First-principles data

1. MgCu2F6 in Pnnm: r2SCAN ratio of bulk modulus to shear modulus 1.92, longitudinal sound velocity 4.90 km s⁻¹, transverse wave speed cT 2.71 km s⁻¹, Debye-averaged speed of sound 3.02 km s⁻¹, ΘD 395 K, glass limit of κ_lat 1.1 W/m-K
2. LaAuAl2 in Cmcm: r2SCAN magnitude of the Al quadrupole coupling constant 3.44 MHz, highest pure quadrupole resonance frequency of aluminum 0.935 MHz